First-principles data

- La6In2CO in Fm-3m, (110) surface, ending in half a plane of La over La2In2CO: r2SCAN meta-GGA outer atoms move out from slab middle (La) -0.19 Å
- ZnZr in Pm-3m, (110) facet, ZnZr-terminated, with ZnZr beneath: r2SCAN meta-GGA outer atoms move out from slab middle (Zr) -0.01 Å, outer atoms move out from slab middle (Zn) 0.00 Å
- tetragonal Ta in P4_2/mnm, (001) facet, terminated by half a layer of Ta, with 11 Ta beneath: r2SCAN meta-GGA outer atoms move out from slab middle (Ta) -0.13 Å
- ErPt2Si2 in I4/mmm, (001) facet, terminated by half a layer of Er, with Si beneath: r2SCAN meta-GGA outer atoms move out from slab middle (Er) -0.46 Å
- Cl5K2MoO in Pnma, (100) facet, terminated by half a layer of O2Cl2, with Mo, 2 Cl, 2 K, Cl, 2 Cl, Cl, 2 K, 2 Cl, Mo and O2Cl2 beneath: r2SCAN+rVV10 outer atoms move out from slab middle (Cl) -0.07 Å, outer atoms move out from slab middle (O) 0.04 Å
- Ba2BiSbO6 in R-3, (10-11) surface, ending in half a plane of Bi over O: r2SCAN meta-GGA outer atoms move out from slab middle (Bi) -0.20 Å
- BS4SrY in P2_1/m, (110) facet, B-terminated, with half a layer of S and 2 S beneath: r2SCAN meta-GGA outer atoms move out from slab middle (B) -0.65 Å
- La4MgCo in F-43m, (110) surface, ending in 2 La (out of 5 La) over Co, 3 La (out of 5 La) and Mg: r2SCAN meta-GGA outer atoms move out from slab middle (La) -0.04 Å
- SrRuO3 in I4/mcm, (101) surface, ending in half a plane of Ru over O: r2SCAN meta-GGA outer atoms move out from slab middle (Ru) -0.64 Å
- Br5Cs3Hg in Pnma, (011) facet, Br-terminated, with Br and Cs beneath: r2SCAN+rVV10 outer atoms move out from slab middle (Br) -0.46 Å
- ramsdellite TiO2 in Pnma, (101) surface, ending in O over TiO: r2SCAN meta-GGA outer atoms move out from slab middle (O) 0.05 Å
- MoO3 in Pna21, (100) surface, ending in O over half a plane of O and Mo: r2SCAN meta-GGA outer atoms move out from slab middle (O) 0.14 Å
- AgCu2SbTe4 in I-42m, (001) facet, terminated by half a layer of Cu, with 2 Te beneath: r2SCAN+rVV10 outer atoms move out from slab middle (Cu) -1.36 Å
- MAB phase AlB2Mn2 in Cmmm, (001) facet, terminated by half a layer of Mn, with AlB2 beneath: r2SCAN meta-GGA outer atoms move out from slab middle (Mn) -0.01 Å
- Mg2N3Ta in Cmc2_1, (010) facet, Mg2N3Ta-terminated, with Mg2N3Ta beneath: r2SCAN meta-GGA outer atoms move out from slab middle (N) -0.08 Å, outer atoms move out from slab middle (Ta) 0.06 Å, outer atoms move out from slab middle (Mg) -0.29 Å
- Cr3N2 in R-3c, (10-10) surface, ending in Cr3N2 over Cr3N2: r2SCAN meta-GGA outer atoms move out from slab middle (N) -0.03 Å
- CaNiO7P2 in P-1, (100) facet, O-terminated, with O and O beneath: r2SCAN+U outer atoms move out from slab middle (O) 0.04 Å
- Ag3AuF8 in C222, (011) facet, F-terminated, with 3 F beneath: r2SCAN meta-GGA outer atoms move out from slab middle (F) -0.38 Å
- Br5Te4U in P-1, (001) facet, Br-terminated, with Br and Br beneath: r2SCAN+rVV10 outer atoms move out from slab middle (Br) -0.40 Å
- CuMg5O6 in C2/m, (10-1) facet, O-terminated, with CuMg5O4 beneath: r2SCAN meta-GGA outer atoms move out from slab middle (O) 0.07 Å
- Ba2La2NiO12Te2 in R-3, (0001) facet, Ba-terminated, with 3 O beneath: r2SCAN+U outer atoms move out from slab middle (Ba) -0.21 Å
- EuIn2P2 in P6_3/mmc, (10-11) facet, terminated by half a layer of EuIn2, with In beneath: r2SCAN+rVV10 outer atoms move out from slab middle (In) -0.63 Å, outer atoms move out from slab middle (Eu) -0.18 Å
- B4Th in P4/mbm, (211) facet, B-terminated, with B and B4Th beneath: r2SCAN meta-GGA outer atoms move out from slab middle (B) -0.08 Å
- CdGaPS in R3m, (11-20) facet, CdGaPS-terminated, with CdGaPS beneath: r2SCAN meta-GGA outer atoms move out from slab middle (Cd) -0.30 Å, outer atoms move out from slab middle (Ga) -0.52 Å, outer atoms move out from slab middle (P) 0.11 Å, outer atoms move out from slab middle (S) 0.27 Å